Task: estimate the vdW-DF-cx result for 2H-Se2W.
Answer: cell volume V 121.1 Å³ and number of atoms in the cell 6

Task: estimate the r2SCAN+rVV10 result for rhombohedral Bi2C6Ga2Hf8TaTl [R-3m].
Answer: cell volume V (hexagonal axes, Z = 3) 1003 Å³

Q: What does rVV10 give for tetragonal AlInMgTe4 [I-4]?
A: The cell volume V is 485.5 Å³ and the number of atoms in the cell is 14.

Q: What does N12 give for tetragonal CoIrLu2 [P4/mmm]?
A: The cell volume V is 71.40 Å³ and the number of atoms in the cell is 4.